r²SCAN gives monoclinic Na3Hg6Sn4F23 in C2, no. 5 a unit-cell volume of 1283 Å³ and a number of formula units Z of 2.

PET-MAD-S 1.6 (machine-learned potential) gives rhombohedral Ge7S6Se in R-3, no. 148 a unit cell volume (hexagonal axes) of 896.5 Å³, a number of atoms in the cell of 42 and a volume per atom of 21.35 Å³.

GFN1-xTB (tight binding) gives orthorhombic Pb7HgTe8 in Pmmm, no. 47 a cell volume V (16 atoms) of 476.4 Å³.

MACE-MPA-0+D3(BJ) (machine-learned potential) gives rhombohedral yttrium oxybromide in R-3m, no. 166 a unit-cell volume (hexagonal axes) of 373.4 Å³ and a number of formula units Z of 6.

GGA-PBEsol gives tetragonal Ta2Mn in I4/mmm, no. 139 a unit cell volume of 91.12 Å³ and a number of formula units Z of 2.

GGA-PBEsol gives tetragonal Pb4GeSTe4 in I4mm, no. 107 a cell volume (Z = 2) of 617.4 Å³.

r²SCAN+rVV10 gives tetragonal K4AgBr5 in I4, no. 79 a conventional cell volume (Z = 2) of 648.4 Å³.

MACE-MPA-0 (machine-learned potential) gives orthorhombic Cs4Ag2CuAuTe4 in Imm2, no. 44 a conventional cell volume of 908.0 Å³ and a number of atoms in the cell of 24.

PET-MAD-S 1.6 (machine-learned potential) predicts that hexagonal TiTaNb4N6 in P-6m2, no. 187 has a unit cell volume of 125.7 Å³ and a number of atoms in the cell of 12.

r²SCAN predicts that HfTi3B8 in P6/mmm has a volume of the unit cell (12 atoms) of 106.3 Å³.

r²SCAN gives rhombohedral Na3Sc2Se3 in R-3m, no. 166 a cell volume V (hexagonal axes) of 644.9 Å³ and a number of atoms in the cell of 24.

r²SCAN+D3(BJ) gives bismuthinite (Bi2S3) in Pnma a unit cell volume of 500.4 Å³ and a number of atoms in the cell of 20.